Calculated properties

| Compound | Space group | Method | Result |
|---|---|---|---|
| Cr3Ge | Fm-3m | PET-OMat-S (machine-learned potential) | unit-cell volume (16 atoms) 204.7 Å³; volume per atom 12.79 Å³ |
| trigonal MnRuAl | P3m1 | DFT (r2SCAN) | unit-cell volume (6 atoms) 80.58 Å³ |
| triclinic CuZn₉O₁₀ | P1 | r2SCAN+U+rVV10 | unit-cell volume 233.0 Å³; number of atoms in the cell 20 |
| orthorhombic SnPb₂SiO₈ | Immm | hybrid DFT (HSE06) | unit-cell volume 282.1 Å³; number of formula units Z 2 |
| orthorhombic AgCoPtO₄ | Imma | r2SCAN+U | unit-cell volume 319.8 Å³; number of atoms in the cell 28; volume per atom 11.42 Å³ |
| BaMgTaN3 | Cmcm | DFT (r2SCAN) | unit-cell volume 351.8 Å³; number of atoms in the cell 24 |
| orthorhombic ordered Cd₀.₇₅Hg₀.₂₅Se₀.₂₅S₀.₇₅ | Amm2 | hybrid DFT (HSE06) | unit-cell volume (16 atoms) 424.5 Å³; volume per atom 26.53 Å³ |
| CaFe3Al9 | R32 | DFT-PBE | unit-cell volume (hexagonal axes) 1300 Å³; number of atoms in the cell 78 |
| orthorhombic LiInPb₂O₆ | Pmm2 | MACE-MPA-0 (machine-learned potential) | unit-cell volume 155.5 Å³; number of formula units Z 1; volume per atom 15.55 Å³ |
| vacancy-ordered double perovskite Cs₂TeBr₆ | Fm3̄m | PET-OMAD-S (machine-learned potential) | unit-cell volume 1290 Å³; number of formula units Z 4; volume per atom 35.84 Å³ |
| orthorhombic FePtAuNi | Pmmm | DFT-PBE | unit-cell volume 56.86 Å³; number of formula units Z 1; volume per atom 14.21 Å³ |
| rhombohedral CuSnSb₂ | R3m | PET-OMat-S (machine-learned potential) | unit-cell volume (hexagonal axes) 363.2 Å³; number of formula units Z 3 |
| rhombohedral Pb₄SnS₂Se₃ | R3̄m | PET-OMat-S (machine-learned potential) | unit-cell volume (hexagonal axes) 851.6 Å³; number of atoms in the cell 30 |
| Li2DyTmSe4 | P2/m | DFT (r2SCAN) | unit-cell volume 182.0 Å³; number of atoms in the cell 8 |
| orthorhombic TiWSi₄ | F222 | DFT-PBE | unit-cell volume 333.1 Å³; number of atoms in the cell 24 |
| trigonal Zr₆O₂N | P3̄1m | DFT (r2SCAN) | unit-cell volume (9 atoms) 145.8 Å³ |
| rhombohedral Ba₂Au₃ | R3̄m | DFT-PBEsol | unit-cell volume (hexagonal axes, 15 atoms) 455.8 Å³; volume per atom 30.39 Å³ |
| rhombohedral CsMoI₄ | R3m | r2SCAN+rVV10 | unit-cell volume (hexagonal axes, 54 atoms) 2291 Å³; volume per atom 42.42 Å³ |
| IrPtAl2 | P4/mmm | DFT (r2SCAN) | unit-cell volume (Z = 1) 55.60 Å³ |
| cubic LaH₂ | - | DFT (r2SCAN) | unit-cell volume (12 atoms) 181.9 Å³; volume per atom 15.16 Å³ |
| orthorhombic CaMnB₄ | Cmmm | DFT (r2SCAN) | unit-cell volume (24 atoms) 231.8 Å³ |
| hexagonal Y₃NiCu₂Al₃ | P6̄2m | DFT-PBEsol | unit-cell volume 164.5 Å³; number of formula units Z 1 |
| Ga4O3 | P1 | DFT (r2SCAN) | unit-cell volume (14 atoms) 209.0 Å³ |
| YTaO4 | C2/c | PET-OMAD-S (machine-learned potential) | unit-cell volume 1044 Å³; number of atoms in the cell 48 |
| monoclinic RhCuTe₄ | P2/m | DFT-PBEsol | unit-cell volume 142.3 Å³; number of atoms in the cell 6 |
| orthorhombic Mg₂NiCoSb₂ | Ibam | DFT-PBEsol | unit-cell volume (Z = 4) 429.5 Å³ |
| tetragonal CdF₂·2H₂O | I4̄m2 | r2SCAN+D4 | unit-cell volume 164.9 Å³; number of formula units Z 2; volume per atom 9.160 Å³ |
| As2O3 | R3m | BEEF-vdW | unit-cell volume (hexagonal axes, Z = 3) 292.7 Å³ |
| cubic BaSrHfSnO₆ | F4̄3m | DFT-PBEsol | unit-cell volume (40 atoms) 555.8 Å³; volume per atom 13.90 Å³ |
| orthorhombic WAg | Cmmm | optB88-vdW | unit-cell volume 66.73 Å³; number of formula units Z 2 |
| tetragonal BaZn₃Ga | I4mm | PET-OMAD-S (machine-learned potential) | unit-cell volume (10 atoms) 212.3 Å³ |
| rhombohedral ordered Cd₀.₄Hg₀.₂Zn₀.₄Se | R3m | DFT (r2SCAN) | unit-cell volume (hexagonal axes) 793.9 Å³; number of atoms in the cell 30 |